Calculated properties

Compound & Space group & Method & Mean energy for a set of vacant lattice sites [eV] \\
\hline
W2ReRh3 & #51 & r²SCAN & 3.08 \\